First-principles data

We ran DFT-r2SCAN on monoclinic Cr2S8TlV3 (Cm) and found that its energy above hull is 5 meV/atom, its cohesive energy is 4.44 eV/atom, its density is 4.61 g/cm³ and its formation energy with spin-orbit coupling is -1.089 eV/atom.

When perovskite FeMn2O6Sb is calculated with r2SCAN+U, the energy above hull is 40 meV/atom, the density is 5.88 g/cm³ and the formation energy with spin-orbit coupling is -1.825 eV/atom. In the lab, FeMn2O6Sb (ilmenite type, R-3) shows a density of 5.63 g/cm³.

We ran r2SCAN+U on rhombohedral In2NiO6Sn (R3) and found that its energy above hull is 39 meV/atom, its density is 7.03 g/cm³ and its formation energy with spin-orbit coupling is -1.764 eV/atom.

We ran r2SCAN+rVV10 on triclinic C21H15BrOS (P-1) and found that its energy above hull is 189 meV/atom, its cohesive energy is 5.26 eV/atom and its density is 1.63 g/cm³.